First-principles data

According to DFT (r2SCAN), orthorhombic TaPaN₃ (Cmcm) has a volume of the conventional unit cell of 243.2 Å³ and a number of formula units Z of 4.